| compound | space group | theory | result |
|---|---|---|---|
| Cs3OCl | Pnma, orthorhombic | r2SCAN meta-GGA | conventional cell volume 694.6 Å³; number of formula units Z 4; volume per atom 34.73 Å³ |
| BaSrBiTaO6 | F-43m, cubic | r2SCAN meta-GGA | conventional cell volume (Z = 4) 626.4 Å³ |
| Li3CuAgO4 | Cm, monoclinic | MACE-MPA-0 (machine-learned potential) | conventional cell volume (Z = 2) 197.8 Å³; volume per atom 10.99 Å³ |
| CoNi3Ge2Si2 | Amm2, orthorhombic | DFT (PBEsol) | conventional cell volume (16 atoms) 191.0 Å³ |